[r2SCAN+U] ZnNiAu₂O₆ (space group C2/c): local magnetic moment on Zn = -0.05 Bohr magnetons, local magnetic moment on Ni = 1.39 Bohr magnetons, local magnetic moment on Au = -0.12 Bohr magnetons
[DFT (r2SCAN)] MnCo₃Zn₂ (space group Cmmm): local magnetic moment on Mn = 3.25 Bohr magnetons
[DFT (r2SCAN)] FeNi₅ (space group Amm2): local magnetic moment on Fe = 3.04 Bohr magnetons